cubic sodium sulfide ((110) plane strained biaxially by +1.5%) was studied in PBEsol, where its Voigt–Reuss–Hill shear modulus equals 17.84 GPa, its modulus of elasticity (Hill average) equals 43.91 GPa, its strain energy Es equals 1.595 meV per atom, its ⟨σ∥⟩ (tension positive) equals 0.853 GPa and its νH equals 0.231. HgZn2S2Te (space group P3m1) was studied in PBEsol, where its Voigt–Reuss–Hill shear modulus equals 21.95 GPa, its modulus of elasticity (Hill average) equals 58.67 GPa, its elastic stiffness constant C11 equals 92.53 GPa, its elastic stiffness constant C12 equals 44.02 GPa, its elastic stiffness constant C13 equals 39.74 GPa and its elastic stiffness constant C33 equals 106.6 GPa. antifluorite potassium selenide was studied in PBEsol, where its Voigt–Reuss–Hill shear modulus equals 8.74 GPa, its modulus of elasticity (Hill average) equals 22.51 GPa, its elastic stiffness constant C11 equals 31.05 GPa, its elastic stiffness constant C12 equals 10.99 GPa and its elastic stiffness constant C44 equals 7.97 GPa. Within PET-OMAD-S (machine-learned potential), w-boron nitride (space group P6_3mc) is found to have a Voigt–Reuss–Hill shear modulus of 359.8 GPa, a modulus of elasticity (Hill average) of 812.8 GPa, an elastic stiffness constant C11 of 879.1 GPa, an elastic stiffness constant C12 of 162.4 GPa, an elastic stiffness constant C13 of 50.68 GPa and an elastic stiffness constant C33 of 1007 GPa. In the lab, BN (cubic, F-43m) shows a shear modulus of 409 GPa. In the lab, BN (hexagonal, P63/mmc) shows a Young's modulus of 84 GPa (ceramic). stannite-type copper zinc germanium sulfide was studied in PET-OMAD-S (machine-learned potential), where its Voigt–Reuss–Hill shear modulus equals 32.84 GPa, its modulus of elasticity (Hill average) equals 86.96 GPa, its elastic stiffness constant C11 equals 107.9 GPa, its elastic stiffness constant C12 equals 69.85 GPa, its elastic stiffness constant C13 equals 69.07 GPa and its elastic stiffness constant C33 equals 109.5 GPa. Within PBEsol, zinc-blende AlAs (space group F-43m) is found to have a Voigt–Reuss–Hill shear modulus of 39.57 GPa, a modulus of elasticity (Hill average) of 100.4 GPa, an elastic stiffness constant C11 of 108.1 GPa, an elastic stiffness constant C12 of 54.36 GPa and an elastic stiffness constant C44 of 51.31 GPa. When AlAs (F-43m) is measured, the shear modulus is 44 GPa, the Young's modulus is 116 GPa, the C11 is 119 GPa (zincblende, 298 K), the C12 is 57.2 GPa (zinc blende, 300 K) and the C44 is 59.9 GPa (zinc blende, 77 K). SrZn2As2 (space group P-3m1) was studied in PET-OMAD-S (machine-learned potential), where its Voigt–Reuss–Hill shear modulus equals 34.75 GPa, its modulus of elasticity (Hill average) equals 86.79 GPa, its elastic stiffness constant C11 equals 116.1 GPa, its elastic stiffness constant C12 equals 30.01 GPa, its elastic stiffness constant C13 equals 32.67 GPa and its elastic stiffness constant C33 equals 96.69 GPa. Hf2TiN3 (space group P-3m1) was studied in PET-OMAD-S (machine-learned potential), where its Voigt–Reuss–Hill shear modulus equals 149.3 GPa, its modulus of elasticity (Hill average) equals 372.8 GPa, its elastic stiffness constant C11 equals 428.3 GPa, its elastic stiffness constant C12 equals 126.2 GPa, its elastic stiffness constant C13 equals 181.0 GPa and its elastic stiffness constant C33 equals 389.1 GPa. PdFe5 (space group P-6m2) was studied in SevenNet-l3i5 (machine-learned potential), where its Voigt–Reuss–Hill shear modulus equals 50.82 GPa, its modulus of elasticity (Hill average) equals 138.2 GPa, its elastic stiffness constant C11 equals 220.2 GPa, its elastic stiffness constant C12 equals 143.3 GPa, its elastic stiffness constant C13 equals 110.2 GPa and its elastic stiffness constant C33 equals 312.6 GPa. Within PBEsol, CdO (space group Fm-3m) (at 4 GPa) is found to have a Voigt–Reuss–Hill shear modulus of 52.68 GPa, a modulus of elasticity (Hill average) of 142.9 GPa, an elastic stiffness constant C11 of 252.8 GPa, an elastic stiffness constant C12 of 122.1 GPa, an elastic stiffness constant C44 of 45.58 GPa and a νH of 0.356. D022 TaNi3 was studied in EAM (force field), where its Voigt–Reuss–Hill shear modulus equals 86.60 GPa, its modulus of elasticity (Hill average) equals 229.6 GPa, its elastic stiffness constant C11 equals 305.2 GPa, its elastic stiffness constant C12 equals 208.2 GPa, its elastic stiffness constant C13 equals 169.8 GPa and its elastic stiffness constant C33 equals 276.8 GPa. AlN (space group Fm-3m) was studied in LDA, where its Voigt–Reuss–Hill shear modulus equals 239.6 GPa, its modulus of elasticity (Hill average) equals 557.8 GPa, its elastic stiffness constant C11 equals 483.5 GPa, its elastic stiffness constant C12 equals 173.3 GPa, its elastic stiffness constant C44 equals 320.7 GPa and its max. Γ phonon freq. (computed cell) equals 731.5 cm-1. Experiment gives AlN (P63mc) a shear modulus of 131 GPa (ceramic, average over several tests, plate impact tests) and a Young's modulus of 340 GPa.